[PBEsol] Pd₅Ni₄ (space group C2/m) (remark: doubtful): spin polarisation near the Fermi level = -76.06 %
[PBEsol] Rh₃B₂ (space group Imma): formation energy = -0.29 eV/atom
[r2SCAN] Ru₂CoAl₃ (space group P4/mmm) (remark: without LO-TO splitting): highest zone-center phonon frequency = 389 cm-1
[r2SCAN] CaNiAs (space group I4₁md): interband ε2 (0.5 eV) = 11, interband ε2 (0.75 eV) = 12, interband ε2 (1 eV) = 15, interband ε2 (1.25 eV) = 16, interband ε2 (1.5 eV) = 19, interband ε2 (2 eV) = 11
[r2SCAN+rVV10] Au2RuCl6 (space group C2/c): site moments (Ru) = 1.09 μB
[LDA] CeAu₂Si₂ (space group I4/mmm): formation energy = -0.63 eV/atom
[r2SCAN] SrZnAl (space group C2/m): elastic constant (C46) = 10.5 GPa
[r2SCAN] FrY₃F₁₀ (space group Fm-3m), temp. 600 K: frequency below which heat is carried in 100 nm grains (50%) = 50 cm-1, frequency below which heat is carried in 100 nm grains (90%) = 192 cm-1
[r2SCAN] (110) Ba₂CaWO₆ surface (space group I4/m), top layer O, then CaWO₂ and, on the other side, top layer O, then 2 Ba: mean surface energy = 1.04 J/m², filled surface states above valence top = 0.69 eV, mean tensile surface stress averaged over directions = 1.0 N/m
[r2SCAN] Sr2MgAs2 (space group Cmc21): refractive indices for light polarised (along a) = 2.742, refractive indices for light polarised (along b) = 2.693, refractive indices for light polarised (along c) = 2.741
[MS-B86bl] Nb₃IrPdIn₃ (space group P-6) (remark: doubtful: it includes the strain energy of another functional's geometry): formation energy = -0.23 eV/atom
[r2SCAN+rVV10 with HSE06 band edges] MoSi₂N₄ monolayer/Cu (111) (remark: this method failed a lab check: a barrier's change between two contacts, against spectra): electron barrier = 0.616 eV, hole barrier = 1.761 eV
[r2SCAN+rVV10] Zr₂SnO₆ (space group P-1): formation energy = -3.13 eV/atom
[r2SCAN] CaPtInSn (space group C2/m) (remark: metallic, and in good metals electrons carry most of the heat): bulk over shear modulus = 1.98, longitudinal sound speed = 3.86 km/s, transverse sound speed = 2.12 km/s, mean sound speed = 2.36 km/s, Debye temperature = 249 K, minimum lattice thermal conductivity = 0.56 W/(m K)
[r2SCAN] AlCr₄S₈ (space group F-43m): interband ε2 (3 eV) = 6.6, interband ε2 (5 eV) = 6.8
[HSE06] CaMn₂(P₂O₇)₂ (space group P1): calculated band gap = 3.05 eV
[r2SCAN] TiRhSi (space group P-62m): resistivity times mean free path along worst axis = 28.0 ×10⁻¹⁶ Ω m²
[r2SCAN] LaZn/GaN (10-10): interface energy = 0.15 J/m²
[HSE06 + spin-orbit coupling] Mg(AsF6)2 (space group P-1), electrons: highest power factor over relaxation time (300 K) = 3.8 ×10¹⁰ W/(m K² s), highest power factor over relaxation time (600 K) = 10 ×10¹⁰ W/(m K² s), highest power factor over relaxation time (900 K) = 16 ×10¹⁰ W/(m K² s)
[r2SCAN] Zn₃Sc₂Os (space group P4/mmm), lattice fixed to that of Mg₃Sc₂Os (remark: without LO-TO splitting): highest zone-center phonon frequency = 264 cm-1
[r2SCAN+rVV10 with HSE06 band edges] AgAuCl₄ (space group C2/c), Hᵢ, growth conditions giving the lowest defect formation energy: formation energy with Fermi level at valence band top (charge +1) = -0.09 eV, formation energy with Fermi level at valence band top (charge -1) = 2.52 eV
[r2SCAN] Fe13Ge2 (space group C2/m), (31-1) surface: surface energy = 2.39 J/m2
[r2SCAN + spin-orbit coupling] BaWN₃ (space group C2/m) (remark: The undoped crystal's own electrons and holes change the coefficient by 10 μV/K or more up to 10¹⁸ per cm³ at 900 K, and the second set's often at heavier doping and lower temperature too. Those values hang on the gap, and on giving electrons and holes the same relaxation time. r2SCAN usually makes a gap too narrow. HSE06 gives these bands a gap of 2.02 eV): undoped conductivity over relaxation time (best conducting, 900 K) = 0.0047 ×10¹⁸ per Ω m s, undoped conductivity over relaxation time (second, 900 K) = 0.0025 ×10¹⁸ per Ω m s, undoped conductivity over relaxation time (third, 900 K) = 0.0012 ×10¹⁸ per Ω m s
[r2SCAN] LaMgB₁₂ (space group P4/mmm): bulk modulus = 167 GPa
[PBEsol] FePtPdMn (space group I-4m2) (remark: not the ground state): net magnetic moment = 1.83 μB/atom
[r2SCAN] HfCoB₄ (space group Cmmm): nearest neighbours (B–B) = 1.69 Å, nearest neighbours (Co–B) = 2.14 Å, nearest neighbours (Hf–B) = 2.47 Å
[r2SCAN] enargite-type Cu₃SbS₄, P_S (site 2 of 3), 1-in-16 replacement: density of states within about 0.4 eV of the Fermi level = 0.281 states/eV per atom
[r2SCAN] Ti₃RhP₂ (space group P-4m2): shear modulus = 82.1 GPa, Young's modulus = 214 GPa, Poisson ratio = 0.31, density = 5.95 g/cm³, hydrostatic bulk modulus = 183 GPa, universal anisotropy index = 0.30
[r2SCAN+rVV10] BaZnCl₄ (space group Pnna): field gradient Vzz (Ba) = -1.87 ×10²¹ V/m², field gradient's asymmetry (Ba) = 0.79, quadrupole coupling size (Ba) = 10.7 MHz, highest NQR line (Ba) = 5.87 MHz, field gradient Vzz (Zn) = -1.61 ×10²¹ V/m², field gradient's asymmetry (Zn) = 0.26
[r2SCAN] InGaAl₄N₃P₃ (space group Cm) (remark: without LO-TO splitting): highest zone-center phonon frequency = 703 cm-1
[r2SCAN] Mg₂IrGa (space group P6₃/mmc): interband ε2 (0.5 eV) = 62, interband ε2 (0.75 eV) = 25, interband ε2 (1 eV) = 16, interband ε2 (1.25 eV) = 17, interband ε2 (1.5 eV) = 11, interband ε2 (2 eV) = 14
[PET-OMat-S (machine-learned potential)] ZrTiIr (space group Imma): formation energy = -0.77 eV/atom